DFT results

Formula  Symmetry  Functional  Line resistivity at 8 nm linewidth and 300 K (square cross-section, r2SCAN) [μΩ-cm]
C2MoNTi2  P6_3/mmc  r²SCAN  82.4